crystal, space group, case, theory, remark, result
PbTi3O7, P21/m, -, r2SCAN, -, hole Fröhlich polaron binding energy 295 meV
Y2GaSi2, Immm, -, r2SCAN, -, net spin moment 0.00 μB per atom
RuIr3Co, -, "(001) film, about 10 Å thick (on the ordered crystal's own axes), with Ni for the outermost Ir", HSE06, -, net spin moment 1.15 μB per atom
ZnCuKF6, Imma, -, r2SCAN, -, largest magnetic moment from the spin density integrated over an atomic sphere 1.17 Bohr magnetons; energy of the lowest competing magnetic order relative to the lowest altermagnetic order -1.8 meV per magnetic atom
Rb3BiNp2O9, P-3m1, -, HSE06, -, calculated band gap 2.68 eV
Y4SiTe2S, P2/m, -, r2SCAN+rVV10, -, real permittivity ε′ at 633 nm 4.1; ε_2 at 633 nm 9.0
Pd2Ta3, I4/mmm, -, r2SCAN+SOC, -, "near-Fermi-level density of states (DOS, window half-width ≈ 0.2 eV) 0.659 states/eV per atom"
Cu6Pd12Cr, R-3, -, r2SCAN, -, mean atoms-in-molecules (AIM) basin volume for Cr 10.4 Å^3; mean atoms-in-molecules (AIM) basin volume for Pd 15.5 Å^3; mean atoms-in-molecules (AIM) basin volume for Cu 11.4 Å^3
Ba2PoI2, P-3m1, -, HSE06, -, calculated E_g (direct) 3.47 eV; calculated E_gap with SO coupling 2.48 eV; calculated minimum direct band gap with spin-orbit coupling 2.88 eV
AlGa3InAs5, Imm2, -, r2SCAN+D4, -, formation energy from the elements -0.45 eV per atom
Ti2Hf3S2Se8, C2/m, "nanosheet, layer number N = 1", rVV10, -, cleaving energy 0.40 J m⁻²
zinc-blende SiGe, F-43m, "As on Si's site next to a vacancy of Ge, an ordered alloy", HSE06, As_Si–v_Ge(+1) can rearrange into a lower defect; As_Si–v_Ge(0) can rearrange into a lower defect; at or just beyond a band edge in HSE06, (+/0) level relative to the valence band maximum -0.01 eV; (+/0) level's depth below the conduction band minimum 1.11 eV
TiSc2NiO6, R3, -, r2SCAN+U, -, avg. spin mag. moment per Ni (own + induced) 2 Bohr magnetons
orthorhombic HfCaO3, -, -, r2SCAN+rVV10, -, B_0 174 GPa
CuRh6Mg, C2/m, -, r2SCAN, -, shear elastic modulus 102 GPa; Young modulus 264 GPa; negative ratio of transverse to axial strain 0.30; volumetric mass density 10.7 g/cm³; incompressibility K 222 GPa; universal elastic anisotropy index 0.63
GaPt8Pd2, C2/m, -, r2SCAN, -, Ga 4p PDOS per atom integrated over occupied states 2.2; E_F-referenced center of mass of the occupied Ga 4p partial DOS -5.08 eV
Al2ZrSr2BaO9, P-3m1, "under biaxial strain of +1% in the (0001) plane, other dimensions fixed", PBEsol, without LO-TO splitting, highest optical phonon frequency at Γ 746 cm⁻¹
Al2GaN3, Cmc21, -, "MPB, on r2SCAN with the gap of HSE06", -, minimum pitch between two waveguides at 532 nm 858 nm
SrF2(110) grown on RbLaO2(10-14), -, -, r2SCAN+rVV10, -, work of separation 0.847 J m⁻²; shortest nearest-neighbor distance across the interface 2.54 Å; interface dipole barrier 0.427 eV
Bi5MgLa3, P63/mcm, "neutral Bi vacancy defect, 4d (1/3, 2/3, z) with z = 0, Bi-rich chemical potentials", r2SCAN+rVV10, -, defect formation energy 0.91 eV
Al3RuNb2, P63/mmc, -, mBEEF, -, calculated band gap 0.00 eV
Al16Ir9La2, Immm, -, r2SCAN, -, maximum ρλ over the transport axes 77.3 ×10⁻¹⁶ Ω m²
Zr4IrZn, I422, -, r2SCAN, -, maximum ρλ over the transport axes 26.0 ×10⁻¹⁶ Ω m²
Sn2FeLiO6, C2/c, "Fe-site Cd, 1 out of 4", r2SCAN, not the ground state, length of lattice vector a 11.45 Å; lattice parameter b 7.660 Å; unit-cell edge length c 5.989 Å; average nearest-neighbor distance at the 6-coordinate dopant site 2.262 Å; relative variation of the volume per atom 1.409 %